DFT results

| formula | space group | case | theory | result | experimental value |
|---|---|---|---|---|---|
| Sn2La | Cmcm | - | DFT-r2SCAN | C11 91.7 GPa; C12 47.7 GPa; C13 44.4 GPa; C22 45.9 GPa; C23 37.8 GPa; C33 105 GPa | - |
| Sn2ZnC3N6 | C2/m | under an applied pressure of 16 GPa | DFT-r2SCAN | lowest zone-center optical phonon frequency (negative if imaginary) -206.3 1/cm | - |
| Ga3InAsSb3 | Amm2 | constrained to the InAl3AsSb3 lattice | DFT-PBEsol | calculated band gap 0.00 eV | - |
| stibnite antimony(III) sulfide | Pnma | - | r2SCAN+rVV10 | shear modulus 16.8 GPa; elastic modulus 42.2 GPa; Poisson ratio 0.25; density 4.56 g cm⁻³; bulk modulus 25.1 GPa; elastic anisotropy (universal index) 1.7 | density = 4.63 g/cm³ (stibnite, calculated from X-ray cell), bulk modulus = 26.9 GPa |
| yttrium dicarbide (YC2) | P6/mmm | constrained to the YB2 lattice | DFT-HSE06 | electronic density of states near the Fermi level (within about 0.2 eV) 0.384 states/eV per atom; mean Fermi velocity ⟨vF⟩ 7.409 10⁵ m/s | - |
| Rh2Sb | Fm-3m | - | DFT-r2SCAN | average Bader volume per Rh atom 18.6 Å3; average Bader volume per Sb atom 16.6 Å3 | - |
| Ta5Cu4Ge4 | I4/m | (101) surface, 3.4 Å film | DFT-r2SCAN | electronic density of states near the Fermi level (within about 0.2 eV) 0.729 states/eV per atom | - |
| PtLaSiN | P4/nmm | - | DFT-r2SCAN | EFG tensor eigenvalue Vzz for N -1.05 ×10²¹ V/m²; N quadrupolar asymmetry parameter ηQ 0.00; modulus of the nitrogen nuclear quadrupole coupling e²Qq/h 0.521 MHz; highest zero-field quadrupole resonance frequency of the N nuclei 0.391 MHz | - |